Computed values

DFT (r2SCAN) gives ScCo2ZnGe2 in P-3m1 a volume of the unit cell of 86.28 Å³ and a number of atoms in the cell of 6.
BLYP predicts that BaPtCd₃ in I4mm has a volume of the unit cell (Z = 2) of 276.1 Å³ and a volume per atom of 27.61 Å³.
GFN1-xTB (tight binding) gives GeSi3 in R3m a volume of the unit cell (hexagonal axes) of 270.4 Å³, a number of atoms in the cell of 12 and a volume per atom of 22.53 Å³.
GFN1-xTB (tight binding) predicts that CGe₂Si₅ in Pmm2 has a volume of the unit cell (8 atoms) of 153.7 Å³.
DFT (r2SCAN) predicts that K₃TaS₄ in P4̄3m has a volume of the unit cell (Z = 1) of 469.1 Å³.
DFT (r2SCAN) predicts that Mo₆SnPb in Pm3̄ has a volume of the unit cell of 134.9 Å³ and a number of formula units Z of 1.
DFT (r2SCAN) gives BaPa₂O₆ in Immm a volume of the unit cell (Z = 2) of 257.9 Å³.
DFT (PBEsol) gives RaCd₂As₂ in P3̄m1 a volume of the unit cell (Z = 1) of 138.9 Å³.
r2SCAN+rVV10 gives La₂Mg₅Ag₃ in Cmc2₁ a volume of the unit cell (40 atoms) of 949.6 Å³ and a volume per atom of 23.74 Å³.
DFT (r2SCAN) gives A15 Ta3Ge in Pm-3n a volume of the unit cell (Z = 2) of 136.2 Å³.
DFT (r2SCAN) predicts that PbNb6S16 in Amm2 has a volume of the unit cell of 1061 Å³, a number of formula units Z of 2 and a volume per atom of 23.07 Å³.
HISS predicts that TiWSi₂C₄ in P3m1 has a volume of the unit cell of 91.20 Å³ and a number of atoms in the cell of 8.